Computed values

| Crystal | Space group | System | Method | Remark | Result | observed |
|---|---|---|---|---|---|---|
| Hf2Pd9Pt | P4/mmm | - | r²SCAN | - | d_NN(Hf–Pd) 2.74 Å; nearest-neighbour Pd–Pd distance 2.79 Å; d_NN(Pd–Pt) 2.80 Å | - |
| BaGeTeO6 | P312, trigonal | O vacancy defect | DD-RSH-CAM | further charges may be stable | (2+/1+) charge transition level above the VBM 3.81 eV; (2+/1+) charge transition level below the CBM 3.25 eV; (1+/0) charge transition level above the VBM 3.93 eV; (1+/0) charge transition level below the CBM 3.13 eV | - |
| Nb2CuLaO7Br | P4/mmm, tetragonal | - | HSE | - | largest unsigned sphere-projected magnetic moment among copper sites 0.69 μ_B | Nb2CuLaO7Br (phase not stated): ordered moment = 0.6 μB (for Cu, neutron diffraction) |
| HoRb3Sb2Te6 | C2/m, monoclinic | - | r2SCAN+rVV10 shifted to the HSE06 gap | - | RI (λ = 589 nm, ⊥ ab plane) 3.44; index of refraction along a at a wavelength of 589 nm 5.88; refractive index along the b axis at 589 nm 6.12 | - |
| MoYSi | P4/nmm, tetragonal | - | LDA | doubtful: it includes the strain energy of another functional's geometry | E_f -0.55 eV per atom | - |
| Cs2W3O12Te | P6_3, hexagonal | - | GGA-PBE | - | aggregate shear modulus 22.3 GPa; orientation-averaged Young's modulus 57.5 GPa; Poisson's ratio (polycrystalline average) 0.288; elastic modulus C11 133 GPa; elastic modulus C12 55.0 GPa; elastic modulus C13 22.6 GPa | - |
| HoLiS2 | R-3m, rhombohedral | electrons in the conduction band | r2SCAN + SOC | - | (S²σ/τ)_max at T = 300 K 12 ×10¹⁰ W/(m K² s); (S²σ/τ)_max at T = 600 K 32 ×10¹⁰ W/(m K² s); (S²σ/τ)_max at T = 900 K 57 ×10¹⁰ W/(m K² s) | - |
| NpLiKTe3 | P2_1/m, monoclinic | - | r2SCAN+rVV10 | - | number of 3p electrons per potassium atom in filled states 6.0; normalized first moment of the occupied K 3p projected density of states about the VBM -13.48 eV; number of 6d electrons per neptunium atom in filled states 2.4; number of 5f electrons per neptunium atom in filled states 4.0; normalized first moment of the occupied Np 5f projected density of states about the VBM -0.83 eV; number of 5s electrons per tellurium atom in filled states 1.7 | - |